Simulation summary

Co2NiO4Pt [P2/m]
functional: MACE-MPA-0 (machine-learned potential)
unit cell volume (Z = 1): 85.08 Å³